{"formula": "BiRuS", "sg": "No. 14", "case": "ruthenium-99 Mössbauer spectra", "xc": "r²SCAN", "isomer shift against Ru metal (Ru) [mm/s]": -0.54, "quadrupole coupling (Ru) [mm/s]": -0.48, "field gradient Vzz (Ru) [×10²¹ V/m²]": -6.22, "field gradient's asymmetry (Ru)": 0.15}
{"formula": "LiSrRuF6", "sg": "No. 149", "case": "ruthenium-99 Mössbauer spectra", "xc": "r²SCAN", "isomer shift against Ru metal (Ru) [mm/s]": -0.76, "quadrupole coupling (Ru) [mm/s]": 1.55, "field gradient Vzz (Ru) [×10²¹ V/m²]": 20.0, "field gradient's asymmetry (Ru)": 0.00}
{"formula": "FeRu2Ir9", "sg": "No. 123", "case": "ruthenium-99 Mössbauer spectra", "xc": "r²SCAN", "isomer shift against Ru metal (Ru) [mm/s]": -0.18, "quadrupole coupling (Ru) [mm/s]": -0.05}
{"formula": "Na3Cd2RuO6", "sg": "C2/m", "case": "99Ru Mössbauer spectrum", "xc": "r²SCAN", "isomer shift against Ru metal (Ru) [mm/s]": 0.04, "quadrupole coupling (Ru) [mm/s]": -0.18, "field gradient Vzz (Ru) [×10²¹ V/m²]": -2.28, "field gradient's asymmetry (Ru)": 0.30}